Calculated properties

Q: What does r2SCAN+U and HSE06 give for FeTe6O13 [P-1, No. 2]?
A: The highest infrared-active longitudinal optical mode frequency is 786 cm-1.